RuGe (ruthenium germanide) in No. 221 | RPBE | volume of the unit cell (Z = 1) 28.53 Å³
PaSiO4 in No. 141 | r²SCAN | volume of the unit cell (Z = 4) 313.9 Å³
intermetallic CaTiIrAl in No. 216 | GGA-PBEsol | unit-cell volume 264.4 Å³ | number of atoms in the cell 16
Tl3BiS3 in P21/m | r2SCAN+rVV10 | conventional cell volume 402.4 Å³ | number of formula units Z 2
intermetallic Sc4Ni2ZnSn in No. 140 | r²SCAN | unit cell volume 628.2 Å³ | number of atoms in the cell 32
CaMgSb (calcium magnesium antimonide) in No. 139 | r²SCAN | unit cell volume (Z = 4) 320.5 Å³
Sc2AuO2 (scandium gold oxide) in No. 139 | r²SCAN | unit cell volume 146.5 Å³ | number of atoms in the cell 10
Zr9C3As4N3 in R3m | r²SCAN | unit cell volume (hexagonal axes, Z = 3) 862.4 Å³
GaHf2TaO8 (gallium hafnium tantalum oxide) in No. 44 | r²SCAN | unit-cell volume (24 atoms) 281.5 Å³
Re3C (rhenium carbide) in No. 63 | r²SCAN | conventional cell volume (16 atoms) 196.9 Å³
intermetallic MnFe3PtPd in No. 25 | GGA-PBEsol (remark: doubtful) | unit cell volume (6 atoms) 74.91 Å³
intermetallic NbV6Mo5 in No. 65 | r²SCAN | volume of the unit cell (Z = 2) 347.8 Å³
Cd2SSe in I41/amd | TM | cell volume V 340.2 Å³ | number of atoms in the cell 16 | volume per atom 21.26 Å³
Ba2CrTeO6 in No. 225 | SevenNet-l3i5 (machine-learned potential) | conventional cell volume 562.0 Å³ | number of formula units Z 4
LiGaSnSe4 in C2 | HSE | unit cell volume (14 atoms) 376.4 Å³
Co3Ag2Cu in P3m1 | EAM (force field) | unit cell volume 161.8 Å³ | number of formula units Z 2
TaMo2CN2 in No. 8 | GGA-PBEsol | volume of the conventional unit cell (Z = 2) 123.2 Å³
LuGaO3 (lutetium gallium oxide) in No. 161 | r²SCAN | unit cell volume (hexagonal axes) 334.6 Å³ | number of formula units Z 6
MgCoGeO4 in No. 62 | PBE+U | volume of the unit cell 316.4 Å³ | number of atoms in the cell 28
lithium aluminum disulfide in No. 26 | r2SCAN+rVV10 | volume of the unit cell 156.1 Å³ | number of atoms in the cell 8 | volume per atom 19.51 Å³
intermetallic FeNi5 in No. 189 | GGA-PBEsol | volume of the conventional unit cell (Z = 1) 63.03 Å³ | volume per atom 10.51 Å³
Fe5Sn in Cmmm | HSE | unit cell volume 167.9 Å³ | number of formula units Z 2 | volume per atom 13.99 Å³
RhPd2Pt6 in Immm | GGA-PBE | volume of the conventional unit cell (Z = 2) 276.5 Å³ | volume per atom 15.36 Å³
cubic Laves phase LuAl2 in No. 227 | PET-OMAD-S (machine-learned potential) | volume of the conventional unit cell (24 atoms) 451.6 Å³
TaNbN2 (tantalum niobium nitride) in No. 187 | DFT-LDA | volume of the unit cell (4 atoms) 42.02 Å³
Li3Be2(PO4)F4 in P-4 | r²SCAN | unit cell volume 141.0 Å³ | number of formula units Z 1
Rb3YAc2Te6 (rubidium yttrium actinium telluride) in No. 12 | r2SCAN+rVV10 | unit cell volume (24 atoms) 982.1 Å³ | volume per atom 40.92 Å³
Pd2B (palladium boride) in No. 58 | r²SCAN | cell volume (Z = 2) 76.42 Å³
In5N3As2 in No. 119 | SCAN | unit cell volume (20 atoms) 399.1 Å³ | volume per atom 19.95 Å³
CsCdAs (cesium cadmium arsenide) in No. 63 | r2SCAN+rVV10 | conventional cell volume 458.3 Å³ | number of atoms in the cell 12
GdYSe2S in No. 63 | r2SCAN+rVV10 | unit-cell volume (Z = 4) 494.4 Å³
Hf5S3Se5Te2 in No. 156 | r2SCAN+D3(BJ) | cell volume V (15 atoms) 380.5 Å³